r2SCAN gives AlHfTiZn (P4mm, tetragonal) a bare plasma frequency ωpl of 3.78 eV, a Fermi-surface rms average of vF of 4.02 ×10⁵ m/s, a λ × ρ0 of 14.5 ×10⁻¹⁶ Ω m², a lowest plasma frequency ωp of 2.71 eV, a largest intraband plasma frequency of 4.22 eV and a resistivity scaling figure of merit ρλ for the best axis of 12.1 ×10⁻¹⁶ Ω m².